Simulation summary

Sm₃Cu₄Ge₄ (space group Immm, no. 71)
functional: DFT (r2SCAN)
11 component of the elastic stiffness tensor in Voigt notation: 198 GPa
12 component of the elastic stiffness tensor in Voigt notation: 72.2 GPa
13 component of the elastic stiffness tensor in Voigt notation: 53.6 GPa
22 component of the elastic stiffness tensor in Voigt notation: 176 GPa
23 component of the elastic stiffness tensor in Voigt notation: 46.9 GPa
33 component of the elastic stiffness tensor in Voigt notation: 206 GPa

Na2CdCl4 (space group Pbam)
functional: DFT (r2SCAN)
11 component of the elastic stiffness tensor in Voigt notation: 50.4 GPa
12 component of the elastic stiffness tensor in Voigt notation: 21.9 GPa
13 component of the elastic stiffness tensor in Voigt notation: 17.9 GPa
22 component of the elastic stiffness tensor in Voigt notation: 37.3 GPa
23 component of the elastic stiffness tensor in Voigt notation: 21.5 GPa
33 component of the elastic stiffness tensor in Voigt notation: 50.1 GPa

FeAsP (space group Pmn2₁, no. 31)
functional: DFT (r2SCAN)
11 component of the elastic stiffness tensor in Voigt notation: 292 GPa
12 component of the elastic stiffness tensor in Voigt notation: 110 GPa
13 component of the elastic stiffness tensor in Voigt notation: 31.2 GPa
22 component of the elastic stiffness tensor in Voigt notation: 381 GPa
23 component of the elastic stiffness tensor in Voigt notation: 75.2 GPa
33 component of the elastic stiffness tensor in Voigt notation: 423 GPa

Sn₄AsTe₂S (space group P2/m, no. 10)
functional: r2SCAN+rVV10
11 component of the elastic stiffness tensor in Voigt notation: 87.9 GPa
12 component of the elastic stiffness tensor in Voigt notation: 36.4 GPa
13 component of the elastic stiffness tensor in Voigt notation: 43.1 GPa
22 component of the elastic stiffness tensor in Voigt notation: 89.7 GPa
23 component of the elastic stiffness tensor in Voigt notation: 45.8 GPa
33 component of the elastic stiffness tensor in Voigt notation: 79.8 GPa

molybdenum dioxydibromide (MoO₂Br₂) (space group Cc, no. 9)
functional: r2SCAN+rVV10
44 component of the elastic stiffness tensor in Voigt notation: 21.9 GPa
55 component of the elastic stiffness tensor in Voigt notation: 13.5 GPa
66 component of the elastic stiffness tensor in Voigt notation: 11.0 GPa
15 component of the elastic stiffness tensor in Voigt notation: -0.3 GPa
25 component of the elastic stiffness tensor in Voigt notation: -9.0 GPa
35 component of the elastic stiffness tensor in Voigt notation: -10.5 GPa

Ba₂SeS₆ (space group P1̄, no. 2)
functional: r2SCAN+rVV10
45 component of the elastic stiffness tensor in Voigt notation: 1.3 GPa
46 component of the elastic stiffness tensor in Voigt notation: -1.7 GPa
56 component of the elastic stiffness tensor in Voigt notation: 1.0 GPa

Ca2AgAu2Zn (space group Ibam)
functional: DFT (r2SCAN)
11 component of the elastic stiffness tensor in Voigt notation: 83.3 GPa
12 component of the elastic stiffness tensor in Voigt notation: 55.3 GPa
13 component of the elastic stiffness tensor in Voigt notation: 39.9 GPa
22 component of the elastic stiffness tensor in Voigt notation: 95.7 GPa
23 component of the elastic stiffness tensor in Voigt notation: 56.7 GPa
33 component of the elastic stiffness tensor in Voigt notation: 78.8 GPa

CaPt(PO₄)₂ (space group P3̄, no. 147)
functional: DFT (r2SCAN)
15 component of the elastic stiffness tensor in Voigt notation: -5.4 GPa

Sr₂FeF₇ (space group P2₁/c, no. 14)
functional: r2SCAN+U
46 component of the elastic stiffness tensor in Voigt notation: 1.3 GPa

Cr₂RuSe₄ (space group P1̄, no. 2)
functional: DFT (r2SCAN)
45 component of the elastic stiffness tensor in Voigt notation: 2.2 GPa
46 component of the elastic stiffness tensor in Voigt notation: -0.2 GPa
56 component of the elastic stiffness tensor in Voigt notation: -0.8 GPa

MgCdS2 (space group C2/m)
functional: DFT (r2SCAN)
11 component of the elastic stiffness tensor in Voigt notation: 93.9 GPa
12 component of the elastic stiffness tensor in Voigt notation: 48.8 GPa
13 component of the elastic stiffness tensor in Voigt notation: 35.9 GPa
22 component of the elastic stiffness tensor in Voigt notation: 95.3 GPa
23 component of the elastic stiffness tensor in Voigt notation: 62.7 GPa
33 component of the elastic stiffness tensor in Voigt notation: 94.4 GPa

C₁₄H₁₂CuN₆NiO₂ (space group C2/c, no. 15)
functional: r2SCAN+rVV10
44 component of the elastic stiffness tensor in Voigt notation: 21.6 GPa
55 component of the elastic stiffness tensor in Voigt notation: 22.7 GPa
66 component of the elastic stiffness tensor in Voigt notation: 26.4 GPa
15 component of the elastic stiffness tensor in Voigt notation: 20.3 GPa
25 component of the elastic stiffness tensor in Voigt notation: 25.0 GPa
35 component of the elastic stiffness tensor in Voigt notation: 19.6 GPa